r2SCAN+U predicts that La4Ti9Si4O30 (C2/m) has a volume dependence of the magnetic moment, ∂ln m/∂ln V of 0.31 and an incompressibility K of 147 GPa.
r2SCAN predicts that NbMn2Pt9 (P4/mmm) has a volume dependence of the magnetic moment, ∂ln m/∂ln V of 0.38 and an incompressibility K of 238 GPa.
r2SCAN gives La18Co28In3 (I4/mmm) a volume dependence of the magnetic moment, ∂ln m/∂ln V of 0.74 and an incompressibility K of 71.2 GPa.
r2SCAN+U gives Ca5V3O12 (Pnma) a volume dependence of the magnetic moment, ∂ln m/∂ln V of 0.13 and an incompressibility K of 51.9 GPa.
r2SCAN predicts that VMnIrGa (I-4m2) has a volume dependence of the magnetic moment, ∂ln m/∂ln V of 1.61 and an incompressibility K of 170 GPa.